| formula | space group | method | remark | result | lab value |
|---|---|---|---|---|---|
| glassy aluminum silicon oxide (Al0.87Si0.13O1.565) | - | r²SCAN+rVV10 | a learned potential made the glass | mass density 3.057 g/cm3; Young's modulus 143.110 GPa; mean number of nearest neighbours around a cation 4.547; average bond length 1.793 angstrom; ΔE_f -3.174 eV/atom | - |
| glassy SiBCaON (33 at.% Si, 5.5 at.% B, 3.8 at.% Ca, 16.7 at.% O and 40.9 at.% N) | - | r²SCAN+rVV10 | a learned potential made the glass | mass density 2.791 g/cm3; Young's modulus 168 GPa; mean number of nearest neighbours around a cation 4.09; average bond length 1.804 angstrom; ΔE_f -1.56 eV/atom | - |
| Fe9Co7 | Pm-3m | r²SCAN+rVV10 | - | ρ 8.44 g/cm3; decomposition energy ΔE_d (compound minus competing phases) -4 meV per atom; energy of cohesion 5.15 eV/atom; DOS at the Fermi level 0.22 per eV per atom | - |
| B1 F6 In3 | Cmcm, No. 63 | r²SCAN+rVV10 | - | ρ 4.19 g/cm3 | - |
| amorphous Sn57Al35Zn8 oxide | - | r²SCAN+rVV10 | a learned potential made the glass | mass density 5.64 g/cm3 | - |
| In1 Sc1 Te3 | Cmc21, No. 36 | optB86b-vdW | - | ρ 5.52 g/cm3; decomposition energy ΔE_d (compound minus competing phases) 23 meV per atom | - |
| Cu1 Pt1 Rh1 Sn1 | F-43m, No. 216 | DFT (r2SCAN) | elastically unstable | ρ 13.2 g/cm3 | - |
| In2 Pd1 Se4 | P-1, No. 2 | r²SCAN+rVV10 | - | ρ 6.60 g/cm3; decomposition energy ΔE_d (compound minus competing phases) 94 meV per atom; energy of cohesion 3.43 eV/atom; DOS at the Fermi level 0.21 per eV per atom | - |
| Nb2CCl2 MXene | P-3m1, No. 164 | DFT (r2SCAN) | - | ρ 5.03 g/cm3; energy of cohesion 5.82 eV/atom; DOS at the Fermi level 0.251 per eV per atom | - |
| glassy Se-Sb-S (17 at.% Sb and 10 at.% S, balance Se) | - | r²SCAN+rVV10 | - | mass density 4.470 g/cm3; Young's modulus 14.370 GPa; average bond length 2.489 angstrom | - |
| Rh3 Ru5 | Pmm2, No. 25 | DFT (r2SCAN) | - | ρ 12.45 g/cm3; decomposition energy ΔE_d (compound minus competing phases) 11 meV per atom; energy of cohesion 5.97 eV/atom; DOS at the Fermi level 0.93 per eV per atom | - |
| Ir1 O3 Sr1 | C2/c, No. 15 | DFT (r2SCAN) | elastically unstable | ρ 8.07 g/cm3 | - |
| glassy AlSiBON (25.6 at.% Al, 14.3 at.% Si, 2.1 at.% B, 33.6 at.% O and 24.4 at.% N) | - | r²SCAN+rVV10 | a learned potential made the glass | mass density 2.998 g/cm3; Young's modulus 183.079 GPa; mean number of nearest neighbours around a cation 4.226; average bond length 1.788 angstrom; ΔE_f -2.257 eV/atom | - |
| Bi1 Po2 Te3 | Cmcm, No. 63 | r²SCAN+rVV10 | - | ρ 8.18 g/cm3; decomposition energy ΔE_d (compound minus competing phases) 91 meV per atom; energy of cohesion 2.50 eV/atom; DOS at the Fermi level 0.49 per eV per atom | - |
| Cr7 N1 | C2/m, No. 12 | DFT (r2SCAN) | - | ρ 6.32 g/cm3; decomposition energy ΔE_d (compound minus competing phases) 121 meV per atom; energy of cohesion 3.74 eV/atom; DOS at the Fermi level 0.17 per eV per atom | - |
| Cu16 In7 O32 Sb1 | C2, No. 5 | DFT (r2SCAN) | - | ρ 7.05 g/cm3; decomposition energy ΔE_d (compound minus competing phases) 33 meV per atom; energy of cohesion 4.17 eV/atom | - |
| Ta13S27 | R3 | r²SCAN+rVV10 | - | ρ 6.43 g/cm3; decomposition energy ΔE_d (compound minus competing phases) 52 meV per atom; energy of cohesion 5.92 eV/atom; DOS at the Fermi level 0.33 per eV per atom | - |
| Ce4Ni3Ga | Pmm2 | DFT (r2SCAN) | - | ρ 7.57 g/cm3; decomposition energy ΔE_d (compound minus competing phases) 128 meV per atom; energy of cohesion 4.40 eV/atom; DOS at the Fermi level 1.66 per eV per atom | - |
| CaY2HfSe6 | C2/m | DFT (r2SCAN) | - | ρ 5.05 g/cm3; decomposition energy ΔE_d (compound minus competing phases) 13 meV per atom; energy of cohesion 5.20 eV/atom | - |
| B1 Nb1 Ru1 | Pmma, No. 51 | DFT (r2SCAN) | - | ρ 9.32 g/cm3; decomposition energy ΔE_d (compound minus competing phases) 9 meV per atom; energy of cohesion 6.93 eV/atom; DOS at the Fermi level 0.52 per eV per atom | - |
| Li1 O48 W12 Y11 | Cm, No. 8 | r²SCAN+U | - | ρ 7.10 g/cm3; decomposition energy ΔE_d (compound minus competing phases) 95 meV per atom | - |
| glassy Se-S-Sb (26 at.% S and 23 at.% Sb, balance Se) | - | r²SCAN+rVV10 | - | mass density 4.294 g/cm3; average bond length 2.470 angstrom | - |
| Ag4 Ge2 Hg1 S7 | Cc, No. 9 | r²SCAN+rVV10 | - | ρ 5.36 g/cm3; decomposition energy ΔE_d (compound minus competing phases) 4 meV per atom; energy of cohesion 3.36 eV/atom | density = 5.321 g/cm³ (monoclinic, X-ray density) |
| Mn1 Si2 W4 | I4/mcm, No. 140 | DFT (r2SCAN) | - | ρ 14.28 g/cm3; decomposition energy ΔE_d (compound minus competing phases) 185 meV per atom; energy of cohesion 6.34 eV/atom; DOS at the Fermi level 0.49 per eV per atom | - |